{"formula": "tetragonal Fe₂Ir₂Al", "sg": "I4/mmm, #139", "case": "pair: Al Fe", "xc": "PET-OMATPES, in a cluster expansion on structures that the potential relaxed and DFT didn't", "remark": "or higher", "temperature of full disorder by a learned potential's cluster expansion [K]": 4000}